First-principles data

HfTa2Si [Cmcm] was studied in r2SCAN meta-GGA, where its interband ε2 (3 eV) equals 14 and its interband ε2 (5 eV) equals 10. triclinic SrRh2(P2O7)2 [P-1, No. 2] was studied in r2SCAN+SOC, where its undoped Seebeck coefficient with scattering by density of states (900 K) equals -796 μV/K. Within r2SCAN+rVV10, triclinic Pr(NH2SO3)3·2H2O [P-1, No. 2] is found to have an elastic constant (C44) of 16.4 GPa, an elastic constant (C55) of 20.9 GPa, an elastic constant (C66) of 10.9 GPa, an elastic constant (C14) of -5.6 GPa, an elastic constant (C15) of 3.8 GPa and an elastic constant (C16) of -2.5 GPa. Within Meep, on r2SCAN with the gap of HSE06, Gd3InO6 [Ia-3] is found to have a wire-grid extinction ratio at 193 nm of 18.1 dB and a wire-grid transmittance at 193 nm of 32 %.